Formula & Space group & Case & Theory & Remark & Result \\
\hline
KNa2Sb & Fm-3m & +1.6% biaxial strain in the (001) plane & DFT (PBEsol) & - & lowest optical phonon at the zone centre (negative if imaginary) 84.33 cm⁻¹; mean lattice thermal conductivity at 300 K 0.993 W/(m K); lattice thermal conductivity across the c axis at 300 K 0.974 W/(m K); lattice thermal conductivity along the c axis at 300 K 1.031 W/(m K); mean lattice thermal conductivity at 300 K with a single isotope of each element 0.994 W/(m K) \\
Hf5CuSb3 & P63/mcm & - & r2SCAN meta-GGA & - & interband ε2 (0.5 eV) 68; interband ε2 (0.75 eV) 47; interband ε2 (1 eV) 34; interband ε2 (1.25 eV) 26; interband ε2 (1.5 eV) 22; interband ε2 (2 eV) 20 \\
Sc2RuAl & P4/mmm & - & r2SCAN meta-GGA & - & mean Bader charge (Sc) 1.45 e; mean Bader charge (Ru) -1.92 e; mean Bader charge (Al) -0.97 e \\
Ag4Cd2SiGeS8 & Pm & - & r2SCAN meta-GGA & - & volume 23 Å³ per atom \\
BaPr2NiO5 & Immm & - & r2SCAN meta-GGA & - & mean field temperature without 4f moments 249 K; Curie Weiss temperature without 4f moments -234 K; magnon bandwidth 70 meV; fastest magnon speed 41 km/s \\
TlScS2 & P63/mmc & (0001) surface & r2SCAN meta-GGA & - & surface ionization energy 4.3 eV \\
C8H10N8O2 & P21/c & - & r²SCAN+rVV10 & - & energy above hull 240 meV/atom; cohesive energy 4.74 eV/atom; density 1.64 g/cm³ \\
SrPr2Al2O7 & I4/mmm & - & r2SCAN meta-GGA & - & volume 12 Å³ per atom \\
Ti3Ag3Au & Cmmm & - & DFT (PBEsol) & - & volume 16 Å³ per atom \\
Y5CoGa2 & Pbam & - & r2SCAN meta-GGA & - & electrons per atom (filled shells, Ga 4p) 2.5; band centre from the Fermi level (filled shells, Ga 4p) -1.49 eV \\
Sb3Se4 & C2/m & - & r²SCAN+rVV10 & - & bulk modulus 31 GPa \\
HoPtAl & P-62m & - & r2SCAN meta-GGA & 4f moments left out & net moment 0.0 μB per atom \\
Ti2VPtC & P4/mmm & - & r2SCAN meta-GGA & - & states at the Fermi level per eV per atom of its element (Ti 3d) 0.58; states at the Fermi level per eV per atom of its element (V 3d) 0.64; states at the Fermi level per eV per atom of its element (Pt 5d) 0.25; states at the Fermi level per eV per atom of its element (C 2p) 0.038 \\
Sb3TeSe3 & I-43m & - & r²SCAN+rVV10 & - & net moment 0.0 μB per atom \\
Sc9Al3O2 & P-3m1 & - & r2SCAN meta-GGA & - & magnetisation 0.17 T; spin polarisation at Fermi level 13 % \\
ordered Hg0.5Cd0.5Te & Pnma & - & r²SCAN+rVV10 shifted to the HSE06 gap & - & refractive index at 589 nm (along a) 3.51; refractive index at 589 nm (along b) 3.41; refractive index at 589 nm (along c) 3.03 \\